DFT results

formula & space group & system & method & median phonon mean free path for heat conduction [nm] & v_median of heat-carrying phonons [km/s] & median lifetime of heat-carrying phonons [ps] \\
\hline
Ga2(HPO3)3 & P6_3/m, no. 176 & at T = 300 K & r²SCAN & 32 & 2.7 & 9.1 \\